{"compound": "Cu2InBSe4", "space_group": "I-42m, #121", "method": "r²SCAN", "magnetic moment [μB/formula unit]": 0.00}
{"compound": "Mn2HfSe4", "space_group": "P2_1/m, #11", "method": "r2SCAN+rVV10", "magnetic moment [μB/formula unit]": 0.00}
{"compound": "CoNb8N9", "space_group": "P-6m2", "method": "GGA-PBEsol", "net magnetic moment [μB/formula unit]": 0.00}
{"compound": "Ti3V3C4", "space_group": "P3m1, #156", "method": "LDA", "remark": "doubtful; another spin order may be lower", "total spin moment per formula unit [μB]": 1.36}
{"compound": "VPd3", "space_group": "Pm-3m", "method": "SCAN", "remark": "not the ground state", "net magnetisation per formula unit [μB]": 1.38}
{"compound": "CsCrTe2O6", "space_group": "P63mc", "method": "PBE+U", "remark": "another spin order may be lower", "total magnetic moment [μB/formula unit]": 3.0}
{"compound": "GdNiBi2", "space_group": "P4/nmm", "method": "HSE", "remark": "another spin order may be lower", "net magnetic moment [μB per formula unit]": 7.04}
{"compound": "Ti5Co3Al2", "space_group": "P4/mmm, #123", "method": "BEEF-vdW", "remark": "another spin order may be lower", "net magnetisation per formula unit [μB]": 2.77}
{"compound": "ZrNiSi", "space_group": "Pnma", "method": "r2SCAN+rVV10", "magnetic moment [μB/formula unit]": 0.00}
{"compound": "YMgGaSi2", "space_group": "P3m1, #156", "method": "r²SCAN", "total magnetic moment [μB per formula unit]": 0.00}
{"compound": "TlDyTe4", "space_group": "P4/nbm, #125", "method": "r2SCAN+rVV10", "remark": "4f moments left out", "total spin moment [μB/formula unit]": 0.00}
{"compound": "TaCoRhPd", "space_group": "Pmmm, #47", "method": "r²SCAN", "total spin moment [μB/formula unit]": 0.00}
{"compound": "Ta2CSb2", "space_group": "P-3m1, #164", "method": "r²SCAN", "total spin moment [μB per formula unit]": 0.00}
{"compound": "Mg2CdZnO4", "space_group": "Pmn2_1, #31", "method": "r²SCAN", "net moment [μB/formula unit]": 0.00}
{"compound": "Na2AgPS4", "space_group": "Pmn2_1, #31", "method": "revTPSS", "magnetic moment [μB per formula unit]": 0.00}
{"compound": "HoPt2Si2", "space_group": "P4/nmm", "method": "r²SCAN", "remark": "4f moments left out", "total magnetic moment [μB/formula unit]": 0.00}